r2SCAN run on Hf3 O1 Zn1 [Cmcm] finished: bulk modulus B0 = 161 GPa
r2SCAN run on Bi1 F6 Rb1 [R3̄] finished: bulk modulus B0 = 17 GPa
r2SCAN run on Dy1 Ge1 Rh1 [Pnma] finished: bulk modulus B0 = 130 GPa
PET-MAD-S 1.6 (machine-learned potential) run on ordered Ca₃Mg₁.₅Cd₀.₅Al [I4mm] finished: bulk modulus B0 = 29 GPa